SrIr2As2 (I4/mmm, No. 139); r²SCAN; bulk modulus: 98 GPa
K2Sr3Br8 (C2, No. 5); r²SCAN; bulk modulus: 14 GPa
LaGa2Sb (P4/mmm, No. 123); r²SCAN; bulk modulus: 59 GPa
Mn2VTe4 (C2/m, No. 12); r²SCAN; bulk modulus: 53 GPa